Zn2AuLaGe (I4mm, no. 107) was studied in r²SCAN, where its formation energy relative to the convex hull equals 0.0 meV/atom, its E_coh equals 3.48 eV atom⁻¹, its DOS(EF) equals 0.41 per eV per atom, its unenhanced Sommerfeld coefficient γ equals 4.75 mJ/(mol K²), its mass density equals 8.88 g/cc and its SOC-corrected formation energy equals -0.664 eV atom⁻¹.
Cd2Pd3Na3 (P-62m, no. 189) was studied in r²SCAN, where its formation energy relative to the convex hull equals 19 meV/atom, its E_coh equals 2.47 eV atom⁻¹, its DOS(EF) equals 0.25 per eV per atom, its unenhanced Sommerfeld coefficient γ equals 4.64 mJ/(mol K²) and its mass density equals 6.53 g/cc.
Au4CuPd (C2/m, no. 12) was studied in r²SCAN, where its formation energy relative to the convex hull equals 43 meV/atom, its E_coh equals 3.65 eV atom⁻¹, its DOS(EF) equals 0.27 per eV per atom, its unenhanced Sommerfeld coefficient γ equals 3.84 mJ/(mol K²), its mass density equals 16.26 g/cc and its SOC-corrected formation energy equals -0.048 eV atom⁻¹.
Within PET-OMAD-S (machine-learned potential), GeSiO4 (C2221) is found to have a direction-averaged CLTE at 300 K of 14.53 ppm/K, a Grüneisen γ(300 K) of 0.381, a molar heat capacity at constant pressure and 300 K of 99.42 J/(mol K) and an entropy at 298.15 K of 106.56 J/(mol K).
Within r²SCAN, amorphous iron-tantalum-boron (82 at.% Fe, 6 at.% Ta and 12 at.% B) (remark: a learned potential made the glass) is found to have a vibrational entropy at 300 K of 3.30 k_B per atom and an energy of zero-point motion of 43.4 meV/atom.
Within r²SCAN, Ti3GeCN (P-3m1, no. 164) is found to have a formation energy relative to the convex hull of 19 meV/atom, an E_coh of 6.28 eV atom⁻¹, a DOS(EF) of 0.34 per eV per atom, an unenhanced Sommerfeld coefficient γ of 4.80 mJ/(mol K²) and a mass density of 5.62 g/cc.
Within r²SCAN, Tb5O10Se2Cl3 (C2/m, no. 12) is found to have an isochoric molar heat capacity at 50 K of 102 J/(mol K), an isochoric molar heat capacity at 100 K of 218 J/(mol K), an isochoric molar heat capacity at 200 K of 346 J/(mol K), an isochoric molar heat capacity at 298 K of 408 J/(mol K), an isochoric molar heat capacity at 600 K of 470 J/(mol K) and an isochoric molar heat capacity at 1000 K of 488 J/(mol K).
MnNb3S6 (P6322) was studied in r²SCAN, where its isochoric molar heat capacity at 50 K equals 33 J/(mol K), its isochoric molar heat capacity at 100 K equals 102 J/(mol K), its isochoric molar heat capacity at 200 K equals 187 J/(mol K), its isochoric molar heat capacity at 298 K equals 218 J/(mol K), its isochoric molar heat capacity at 600 K equals 241 J/(mol K) and its isochoric molar heat capacity at 1000 K equals 246 J/(mol K).
Within r²SCAN, Ru2W (C2/m, no. 12) is found to have a formation energy relative to the convex hull of 62 meV/atom, an E_coh of 6.84 eV atom⁻¹, a DOS(EF) of 0.69 per eV per atom, an unenhanced Sommerfeld coefficient γ of 4.89 mJ/(mol K²), a mass density of 14.9 g/cc and a SOC-corrected formation energy of 0.021 eV atom⁻¹.
Within r2SCAN+U, Au3Ni4YO12 (Im-3, no. 204) is found to have a formation energy relative to the convex hull of 0.0 meV/atom, a DOS(EF) of 0.17 per eV per atom, an unenhanced Sommerfeld coefficient γ of 8.0 mJ/(mol K²), a mass density of 9.01 g/cc and a SOC-corrected formation energy of -1.135 eV atom⁻¹.
α-ruthenium tetraphosphide (RuP4) (P2_1/c, no. 14) was studied in r²SCAN, where its S_vib at 50 K equals 2.5 J/(mol K), its S_vib at 100 K equals 16.0 J/(mol K), its S_vib at 200 K equals 56.0 J/(mol K), its S_vib at 298 K equals 92.5 J/(mol K), its S_vib at 600 K equals 170.0 J/(mol K) and its S_vib at 1000 K equals 231.0 J/(mol K).
RhFeV2 (P4/mmm, no. 123) was studied in r²SCAN, where its formation energy relative to the convex hull equals 121 meV/atom, its E_coh equals 5.05 eV atom⁻¹, its DOS(EF) equals 0.90 per eV per atom, its unenhanced Sommerfeld coefficient γ equals 8.52 mJ/(mol K²) and its mass density equals 8.19 g/cc.
Within PBEsol+DMFT, the AlCo3 (1 1 0) surface (Fm-3m, no. 225) (film thickness 5.9 Å) is found to have a γ of 151.12 mJ/(mol K²).
Within r²SCAN, AgBiOSe (P4/nmm) is found to have a S_vib at 50 K of 31.6 J/(mol K), a S_vib at 100 K of 70.4 J/(mol K), a S_vib at 200 K of 124.8 J/(mol K), a S_vib at 298 K of 160.8 J/(mol K), a S_vib at 600 K of 228.0 J/(mol K) and a S_vib at 1000 K of 278.4 J/(mol K).
Within r²SCAN, wurtzite boron arsenide (BAs) (P6_3mc, no. 186) is found to have an isochoric molar heat capacity at 50 K of 3.2 J/(mol K), an isochoric molar heat capacity at 100 K of 12.4 J/(mol K), an isochoric molar heat capacity at 200 K of 25.4 J/(mol K), an isochoric molar heat capacity at 298 K of 34.0 J/(mol K), an isochoric molar heat capacity at 600 K of 44.6 J/(mol K) and an isochoric molar heat capacity at 1000 K of 47.8 J/(mol K). Experimentally, BAs (zincblende, F-43m) has a heat capacity of 34 J/(mol K) (300 K).
Within r²SCAN, Ga4MnZnS8 (P-4, no. 81) is found to have a S_vib at 50 K of 39 J/(mol K), a S_vib at 100 K of 122 J/(mol K), a S_vib at 200 K of 279 J/(mol K), a S_vib at 298 K of 396 J/(mol K), a S_vib at 600 K of 624 J/(mol K) and a S_vib at 1000 K of 799 J/(mol K).
Within r²SCAN, Rh2RuCo (Pmmm, no. 47) is found to have a formation energy relative to the convex hull of 92 meV/atom, an E_coh of 5.40 eV atom⁻¹, a DOS(EF) of 1.01 per eV per atom, an unenhanced Sommerfeld coefficient γ of 9.56 mJ/(mol K²) and a mass density of 11.62 g/cc.
Sn2PtMg8 (Immm, no. 71) was studied in r²SCAN, where its formation energy relative to the convex hull equals 67 meV/atom, its E_coh equals 2.65 eV atom⁻¹, its DOS(EF) equals 0.28 per eV per atom, its unenhanced Sommerfeld coefficient γ equals 7.4 mJ/(mol K²), its mass density equals 4.42 g/cc and its SOC-corrected formation energy equals -0.296 eV atom⁻¹.
Within r²SCAN, Zn3AuSc4 (P4/mmm, no. 123) is found to have a formation energy relative to the convex hull of 0.0 meV/atom, an E_coh of 3.52 eV atom⁻¹, a DOS(EF) of 0.55 per eV per atom, an unenhanced Sommerfeld coefficient γ of 10.32 mJ/(mol K²), a mass density of 6.38 g/cc and a SOC-corrected formation energy of -0.542 eV atom⁻¹.
AlCo2Nb2 (C2/m, no. 12) was studied in PBEsol+DMFT, where its γ equals 15.050 mJ/(mol K²).
Within r²SCAN, AlZn2Y (Cmcm, no. 63) is found to have a formation energy relative to the convex hull of 59 meV/atom, an E_coh of 3.07 eV atom⁻¹, a DOS(EF) of 0.48 per eV per atom, an unenhanced Sommerfeld coefficient γ of 4.52 mJ/(mol K²) and a mass density of 5.31 g/cc.
Ge2AsTe4 (C2/m, no. 12) was studied in r2SCAN+rVV10, where its formation energy relative to the convex hull equals 81 meV/atom, its E_coh equals 2.99 eV atom⁻¹, its DOS(EF) equals 0.32 per eV per atom, its unenhanced Sommerfeld coefficient γ equals 5.32 mJ/(mol K²), its mass density equals 6.20 g/cc and its SOC-corrected formation energy equals 0.042 eV atom⁻¹.
ZnPt2Fe (Pmmm, no. 47) was studied in r²SCAN, where its formation energy relative to the convex hull equals 12 meV/atom, its E_coh equals 4.85 eV atom⁻¹, its DOS(EF) equals 0.38 per eV per atom, its unenhanced Sommerfeld coefficient γ equals 3.60 mJ/(mol K²), its mass density equals 15.07 g/cc and its SOC-corrected formation energy equals -0.451 eV atom⁻¹.
Within PBEsol+DMFT, Fe4NbB2 (Cmmm, no. 65) is found to have a γ of 23.947 mJ/(mol K²).